Computed values

Formula, Space group, Theory, Harmonic vibrational heat capacity at T = 298 K using a machine-learning force field (MLFF) [J/(mol K)]
WY3N5, "P21/m, No. 11", "PET-MAD, harmonic, at constant volume, on a structure that the potential relaxed and DFT didn't", 172.8
GeP2S6, "R3, No. 146", "a learned potential, harmonic, at constant volume, without any electrons' part, on a structure that the potential relaxed and DFT didn't", 188.1
In2CaO2, "P-3m1, No. 164", "PET-MAD, harmonic, at constant volume, on a structure that the potential relaxed and DFT didn't", 114.0
AlGaCo, "Cmcm, No. 63", "PET-MAD, harmonic, at constant volume, on a structure that the potential relaxed and DFT didn't", 66.3